Computed values

1. B2 NiAl [Pm-3m]: PBEsol volume of the conventional unit cell 23.44 Å³, number of formula units Z 1
2. NaAg2AlF8 [C2/m]: r²SCAN volume of the conventional unit cell 319.4 Å³, number of formula units Z 2
3. Hf$_{4}$Ni$_{4}$SiGe$_{3}$ [No. 215]: MACE-MPA-0 (machine-learned potential) volume of the conventional unit cell (12 atoms) 198.6 Å³, volume per atom 16.55 Å³
4. CsK$_{2}$InCl$_{6}$ [No. 148]: r²SCAN volume of the conventional unit cell (hexagonal axes, Z = 3) 1040 Å³